Computed values

B4NP2As (Cm) by GFN1-xTB (tight binding) -> unit cell volume (Z = 2) 169.7 Å³
tetragonal La$_2$FeTe$_4$ (I4/mmm) by r²SCAN+rVV10 -> unit-cell volume 4050 Å³, number of formula units Z 20
triclinic dimagnesium diborate by r²SCAN -> volume of the conventional unit cell (Z = 2) 170.6 Å³
tetragonal dibarium silicate (I4/mmm) by CHGNet 0.3.0 (machine-learned potential) -> cell volume (Z = 2) 204.9 Å³
SnGeSi6 (Cm) by GGA-PBE -> unit-cell volume 361.2 Å³, number of formula units Z 2
trigonal BaMnPtO$_6$ (P312) by GGA-PBEsol -> unit-cell volume (9 atoms) 126.6 Å³
LiLu2In (Fm-3m) by r²SCAN -> volume of the unit cell (Z = 4) 383.2 Å³
LaRh2P2 (P4/nmm) by SevenNet-l3i5 (machine-learned potential) -> unit cell volume (Z = 2) 171.9 Å³
hexagonal diiron phosphide (P$\bar{6}$2m) by HSEsol -> cell volume V 108.5 Å³, number of formula units Z 3
tetragonal BeLi$_2$Br$_4$ (I$\bar{4}$2m) by HSEsol -> unit cell volume (Z = 2) 359.1 Å³
tetragonal vanadyl molybdate (P4/n) by r²SCAN+U+rVV10 -> volume of the unit cell (Z = 2) 177.2 Å³
triclinic LuZrCl$_7$ (P$\bar{1}$) by GGA-PBE -> cell volume V (Z = 2) 736.7 Å³, volume per atom 40.93 Å³
orthorhombic BaSr$_2$CaTe$_4$ (Cmmm) by SevenNet-0 (machine-learned potential) -> unit-cell volume 613.0 Å³, number of atoms in the cell 16, volume per atom 38.31 Å³
cubic gadolinium monosulfide (Fm$\bar{3}$m) by GGA-PBEsol -> unit cell volume (8 atoms) 168.3 Å³, volume per atom 21.04 Å³
cubic CuCo$_5$S$_8$ (F$\bar{4}$3m) by GGA-PBEsol -> unit cell volume (56 atoms) 787.1 Å³, volume per atom 14.06 Å³
monoclinic TeSe$_2$ (C2/m) by LDA -> cell volume V (6 atoms) 187.2 Å³
trigonal Ga$_2$InP$_3$ (P3m1) by GGA-PBEsol -> cell volume V 130.9 Å³, number of atoms in the cell 6, volume per atom 21.82 Å³
monoclinic Si$_4$N$_4$SO (Cm) by SevenNet-l3i5 (machine-learned potential) -> cell volume 255.9 Å³, number of atoms in the cell 20
Zr6SiGe5 (C2) by PET-OMAD-S (machine-learned potential) -> unit-cell volume 435.5 Å³, number of atoms in the cell 24
trigonal Pb$_3$SeTe$_2$ (P$\bar{3}$m1) by GGA-PBE -> cell volume 200.0 Å³, number of formula units Z 1
orthorhombic MoWGe$_2$Si$_2$ (Amm2) by PET-OMAD-S (machine-learned potential) -> conventional cell volume (36 atoms) 507.0 Å³
tetragonal ZnY$_2$ScC (P4/mmm) by OFR2 -> unit cell volume 105.3 Å³, number of formula units Z 1
chiolite (Na$_5$Al$_3$F$_{14}$) by vdW-DF2 -> volume of the unit cell (Z = 2) 533.3 Å³, volume per atom 12.12 Å³
monoclinic CuZnGaSe$_3$ (Cm) by HSE06 -> volume of the unit cell 270.5 Å³, number of atoms in the cell 12